Within HISS, Ca6Sc2O (calcium scandium oxide) (Fm-3m) is found to have a minimum optical phonon frequency ω_min at the Γ point (imaginary modes negative) of 86.13 cm^-1.